Simulation summary

| compound | symmetry | method | result |
|---|---|---|---|
| ScTi2Co3 | P4/mmm | HISS | unit cell volume 80.82 Å³; number of atoms in the cell 6 |
| TaCl3 | C2/m | SCAN | volume of the unit cell (16 atoms) 378.4 Å³ |
| tetragonal WO3 | P4/ncc | PBEsol | unit cell volume (Z = 4) 216.9 Å³; volume per atom 13.55 Å³ |
| Cu16TcB15S32 | P-4 | r2SCANh | unit cell volume 915.8 Å³; number of formula units Z 1 |
| WSeO6 | R-3 | SevenNet-l3i5 (machine-learned potential) | volume of the conventional unit cell (hexagonal axes) 273.6 Å³; number of atoms in the cell 24 |
| KNaAl2Sb8 | Pm | r2SCAN+rVV10 | volume of the conventional unit cell 378.7 Å³; number of atoms in the cell 12 |
| B2 ScPt | Pm-3m | r2SCAN | unit-cell volume 35.38 Å³; number of formula units Z 1 |
| AuCu3-type LuPd3 | - | PBEsol | volume of the unit cell (Z = 1) 64.98 Å³ |
| lithium niobite (LiNbO2) | - | LDA | unit-cell volume (8 atoms) 73.11 Å³ |
| CsPt2S3 | R-3m | r2SCAN+rVV10 | conventional cell volume (hexagonal axes) 908.3 Å³; number of formula units Z 6 |
| UV2 | Fd-3m | MACE-MPA-0 (machine-learned potential) | unit cell volume (Z = 8) 391.1 Å³; volume per atom 16.30 Å³ |
| Cu3Pd3In2SnSb | Pm | r2SCAN | unit cell volume 179.2 Å³; number of atoms in the cell 10 |
| SrZrSeO6 | P312 | PBEsol | unit-cell volume 124.8 Å³; number of formula units Z 1 |
| TiSi3Ge4 | Pm | PET-OMat-S (machine-learned potential) | unit cell volume 158.5 Å³; number of atoms in the cell 8 |
| Co5Ga4Ge | P4/mmm | PBEsol | volume of the conventional unit cell (Z = 1) 115.6 Å³; volume per atom 11.56 Å³ |
| ilmenite-type LiNbO3 | - | vdW-DF3-opt1 | unit cell volume (hexagonal axes) 329.5 Å³; number of atoms in the cell 30 |
| LuMn6Ge6 | P6/mmm | r2SCAN | unit-cell volume 186.5 Å³; number of formula units Z 1 |
| C14H18Ag2Cl4As2 | C2/m | r2SCAN+D3(BJ) | unit-cell volume 962.9 Å³; number of formula units Z 2 |
| Ca2LaInO | P4/mmm | AM05 | conventional cell volume (5 atoms) 118.4 Å³; volume per atom 23.67 Å³ |
| Y2ZnNiB2N2 | P-4m2 | MACE-MPA-0 (machine-learned potential) | unit cell volume (Z = 1) 95.94 Å³ |
| WAlB MAB phase | - | r2SCAN | unit cell volume 138.4 Å³; number of formula units Z 4; volume per atom 11.53 Å³ |
| Pd2AgSn2 | P3m1 | r2SCAN | volume of the unit cell 97.16 Å³; number of atoms in the cell 5 |
| CaTaNb2O6 | Amm2 | PBEsol | unit cell volume 247.4 Å³; number of formula units Z 2 |
| Na4C4PN3 | Fmm2 | PET-OMat-S (machine-learned potential) | cell volume 897.0 Å³; number of atoms in the cell 48 |